DFT results

Compound, Symmetry, Case, Method, Remark, Result, experiment
Ru5NbY2B2, P4/mbm, -, r2SCAN meta-GGA, -, elastic stiffness C11 346 GPa; elastic stiffness C12 167 GPa; elastic stiffness C13 126 GPa; elastic stiffness C33 386 GPa; elastic stiffness C44 93.7 GPa; elastic stiffness C66 115 GPa, -
Bi3GaIn2, P2/m, -, DFT (PBEsol), -, electronic DOS in a window of about ±0.4 eV centered on the Fermi energy 0.477 states/eV per atom, -
InAgS2(10-10) surface, P6_3mc, -, r2SCAN meta-GGA, -, surface ionisation energy 5.92 eV, -
SnRu2Ba, R-3m, -, HSE06 hybrid DFT, -, magnetic moment per atom 0.38 μB per atom, -
AgInSeS, Cc, "S vacancy, in the growth that favours it most", r²SCAN+rVV10 with HSE06 band edges, -, formation energy (EF = Eg/2) 1.46 eV, -
SnTlPS4(0 1 0) surface, Pna2_1, "top layer Tl (out of TlPS), then S, S, PS (out of TlPS), Sn, S, S, Sn, TlPS, S, S, S, S, TlPS and Sn, from the bulk band edges", HSE06 hybrid DFT, -, conduction band minimum below the vacuum level 2.94 eV, -
MgBi4S7, Cm, -, HSE06 hybrid DFT, -, "computed smallest direct band-gap energy Eg,dir 1.79 eV; computed SOC-corrected band gap 0.93 eV; computed lowest direct energy gap with spin–orbit effects 0.93 eV", -
ZrMoZn, R-3m, -, r2SCAN meta-GGA, -, magnetic moment per atom 0.00 μB per atom, -
cubic CdS(110) covered by trigonal SiO2(01-11), -, -, r²SCAN+rVV10 with HSE06 band edges, -, VBO (SiO2 relative to CdS) -2.22 eV; CBO (SiO2 relative to CdS) 3.53 eV, -
Ta2Pt9Al, P4/mmm, -, r2SCAN meta-GGA, -, real part of the relative permittivity at 633 nm 20; imaginary part of the dielectric constant at a wavelength of 633 nm 28, -
NaCl-type SnS, -, -, r2SCAN meta-GGA, -, interband contribution to ε2 at 3 eV 26; interband contribution to ε2 at 5 eV 6.4, -
Ir5NbTi4, P4/mmm, -, r2SCAN meta-GGA, -, lightness (L*) 79; a* -1; color parameter b* -1; CIELAB chroma C* 2, -
Cu2HgSnS4, I-42m, "V substituting for Sn, 1 in 4", AM05, -, cell spin magnetic moment 0.926 μB; largest atomic spin magnetic moment 1.120 μB, -
Rb3ErAc2Se6, C2/m, -, r²SCAN+rVV10, 4f levels left out, hull distance 18 meV/atom; density 5.54 g/cc, -
Bi3Sc4Ca2O2, I4/mmm, -, r2SCAN meta-GGA, -, 3d-projected electron count per Sc site in the occupied bands 1.8; band center ε_3d − EF of occupied Sc states -2.66 eV; 6s-projected electron count per Bi site in the occupied bands 1.7; band center ε_6s − EF of occupied Bi states -11.78 eV; 6p-projected electron count per Bi site in the occupied bands 4.4; band center ε_6p − EF of occupied Bi states -3.18 eV, -
Hf3S2SeTe3, R3, -, rVV10, -, single-crystal elastic constant C33 40.48 GPa; single-crystal elastic constant C44 10.37 GPa; ν_VRH 0.242, -
AgAuGa2Se4, I-4, -, DFT (PBEsol), without LO-TO splitting, highest-frequency Γ mode without LO–TO splitting 235 cm^-1, -
CuIn2Co, P4/mmm, -, optPBE-vdW, not the ground state, lowest zone-center optical phonon frequency (negative if imaginary) 89.25 cm^-1, -
TbVO4(100) covered by ZrS2(0001), -, -, r²SCAN+rVV10 with HSE06 band edges, 4f levels left out, VBO (ZrS2 relative to TbVO4) 1.67 eV; CBO (ZrS2 relative to TbVO4) -1.11 eV, -
MoWGeSi3, P4/mmm, -, MS-B86bl, -, electronic DOS in a window of about ±0.4 eV centered on the Fermi energy 0.128 states/eV per atom, -
HgBaRb2F8, P2/m, -, r2SCAN meta-GGA, -, [10−1] hole mass 5.9 m0; hole effective mass along a direction 24° from [101] 12 m0, -
La2Mg3Ca, P4/mmm, -, optPBE-vdW, -, atomic volume 31.2 Å³/atom, -
LiGe2SbTe4, R3m, "temperature: 600, bands: hse06, carriers: holes, doping: 19", "strained cells' levels (r²SCAN, without spin-orbit coupling)", -, valence-band deformation potential 2.8 eV, -
β-BeLi2SiO4, -, -, r2SCAN meta-GGA, -, shear modulus of elasticity 79.2 GPa; Young's modulus 193 GPa; Poisson's ratio σ 0.22; density 2.72 g/cc; incompressibility K 116 GPa; universal elastic anisotropy (AU) 0.21, density 2.688 g/cm³ (liberite)
BAs, F-43m, "phosphorus–vacancy pair moving on the arsenic sublattice, zinc-blende, singly negative, unpaired electrons: 2", HSE06 hybrid DFT, "In r2SCAN the search met a form with two or more host atoms on other elements' sites, 4.1 eV under the path's top", 3D migration barrier 6.40 eV; highest solute-jump saddle-point energy Esp 6.40 eV, -
GaAl6Sb4As3, R3m, -, N12-SX, -, computed band gap 1.10 eV, -
In3MgY2, Fmmm, -, r2SCAN meta-GGA, -, real part of the relative permittivity at 633 nm 4.5; imaginary part of the dielectric constant at a wavelength of 633 nm 23, -
Ru2Sc2Y, P4/mbm, -, r2SCAN meta-GGA, -, free-carrier plasma energy without interband screening 3.41 eV; smallest eigenvalue of the unscreened plasma frequency tensor 3.09 eV; lowest plasmon energy 10.15 eV; absorptance averaged over the solar spectrum in the opaque limit 42 %; T_lum (film thickness 10 nm) 20 %; hyperbolic bandwidth 0.00 eV, -
Na6W6O25Se2, C2, -, r2SCAN meta-GGA, -, closest Se–O contact distance 1.68 angstrom; closest W–O contact distance 1.72 angstrom; closest Na–O contact distance 2.23 angstrom, -
TiGeSe4, Cmc2_1, -, r²SCAN+rVV10, -, Pugh ratio (K/G) 1.43; longitudinal speed of sound 3.47 km/s; speed of sound (transverse waves) 2.09 km/s; Debye velocity 2.31 km/s; θ_Debye 242 K; minimum lattice thermal conductivity 0.53 W/(m·K), -
VNbMgO2F8, Cm, "uniaxial strain ∥ [100]: +3.6%, transverse dimensions constant", HSE06+D3(BJ), -, lowest zone-center optical phonon frequency (negative if imaginary) 55.08 cm^-1, -
Au2Mo3Ta, P2_1/m, -, r2SCAN meta-GGA, -, density 14.41 g/cc; energy relative to competing phases 77 meV/atom; E_coh per atom 5.27 eV atom⁻¹; D(EF) 0.54 per eV per atom, -